According to r2SCAN+rVV10, BaTiSe3 (Cmc21) has a wavelength of the dip in R(λ) of 500 nm and a reflectance at the dip of 29 %. According to r²SCAN, Cs2Ga2Sb2O7 (P-3m1) has a 5s-projected electron count per Sb site in the occupied bands of 1.4, a centroid of the occupied Sb 5s PDOS (E_VBM = 0) of -5.60 eV, a 5p-projected electron count per Sb site in the occupied bands of 1.6, a centroid of the occupied Sb 5p PDOS (E_VBM = 0) of -2.57 eV, a 2p-projected electron count per O site in the occupied bands of 5.0 and a centroid of the occupied O 2p PDOS (E_VBM = 0) of -1.92 eV.